Formula	Symmetry	Case	Theory	Result
Cl8H2IRb	P-1	-	r2SCAN+rVV10 shifted to the HSE06 gap	refractive index at long wavelengths 2.01; electronic permittivity 4.05; refractive index at 589 nm 2.18; birefringence at long wavelengths 0.053; birefringence at 589 nm 0.061; Abbe number 6.9
Ga3O6V	R3	-	r2SCAN+U	shear modulus 83.4 GPa; Young's modulus 223 GPa
HfSe2 (hafnium diselenide)	R-3m	-	r2SCAN+rVV10 and r2SCAN	mean longitudinal polar phonon 23 meV
AgRb2Sb	Cmcm	for T = 300 K	r2SCAN+rVV10	frequency below which heat is carried (50%) 24 cm-1; frequency below which heat is carried (90%) 77 cm-1